Computed values

Within PET-OMat-S (machine-learned potential), Cr2RhAu5 [I4/mmm, tetragonal] is found to have an elastic constant C44 of 57.21 GPa, a Poisson's ratio (Hill average) of 0.366, a longitudinal speed of sound in a polycrystal of 3.398 km/s, a transverse speed of sound in a polycrystal of 1.562 km/s and an elastic Debye temperature of 205.1 K.
WRu2Be [Fm-3m] was studied in r²SCAN, where its interband ε2 (3 eV) equals 41 and its interband ε2 (5 eV) equals 11.
Se on N's site in amorphous Si2N2O (mean over sites) was studied in HSE06 (remark: this method failed its lab check in oxides; a learned potential made the glass; often metastable; the carrier often lies away from the defect), where its transition level above valence band (+2/+1) equals 0.02 eV and its transition level below conduction band (+2/+1) equals 4.67 eV.
Within r²SCAN, YPt2Sn [P63/mmc] is found to have a resistivity rise at 300 K of 0.35 % per K, a resistivity at 77 K of 3.3 μΩ cm, a resistivity of 8nm wire along best of three axes at 300 K of 25 μΩ cm, a current weighted mean free path at 300 K of 9.2 nm, a Drude lifetime at 300 K of 12 fs and an electronic thermal conductivity by Wiedemann Franz at 300 K of 43 W/(m K).
HoGaO3 [Pnma] was studied in r²SCAN, where its volume equals 10.8 Å³ per atom.
CsRb2MgCl5 [Immm, orthorhombic] was studied in r2SCAN+rVV10, where its energy of formation equals -2.31 eV per atom.
Within r²SCAN, Y3Rh9Ga3Si2 [P-62m, hexagonal] is found to have an electrons per atom (filled shells, Ga 4p) of 2.2, a band centre from the Fermi level (filled shells, Ga 4p) of -3.25 eV, an electrons per atom (filled shells, Si 3p) of 2.6 and a band centre from the Fermi level (filled shells, Si 3p) of -4.43 eV.
Within HISS, YGa2Ge2 [I4/mmm] is found to have a volume of 20.2 Å³ per atom.